First-principles data

compound & case & theory & remark & migration energy E$_m$ for 3D transport [eV] \\
\hline
3C-SiC & diffusion of interstitial Ge, neutral & RPA+ on HSE06's orbitals & HSE06's gap at that k-point is only 0.44 eV in one structure, and the RPA is unsure at small gaps; HSE06's own value at that k-point differs by 0.55 eV from that with the cell's usual sampling, so the defect's levels disperse or its state differs; The program warned of gap_may_close; this method missed its lab check & 1.85 \\